Calculated properties

| Crystal | Symmetry | System | Theory | γ [mJ/(mol K²)] |
|---|---|---|---|---|
| Ca₂CuRh₃ | R-3m | - | PBEsol+DMFT | 16.356 |
| La2RhGa | Amm2 | - | PBEsol+DMFT | 6.940 |
| BaFe₂PAs | I4mm | +1.5% uniaxial strain along [100] | PBEsol+DMFT | 9.725 |
| TiWVC₃ | P3m1 | +0.5% biaxial strain in the (10-10) plane | PBEsol+DMFT | 7.500 |
| Gd2Rh3Al | R-3m | - | PBEsol+DMFT | 5.874 |
| Ru₂Co₁₁NiZn₂ | I4/mmm | +1% biaxial strain in the (001) plane | PBEsol+DMFT | 169.8 |
| VCo₄Ga₃ | Cmcm | at 2.5 GPa | PBEsol+DMFT | 39.448 |
| YMnPdSi₂ | - | (100)-oriented slab, about 8 Å thick, with Re for the outermost Mn | PBEsol+DMFT | 20.855 |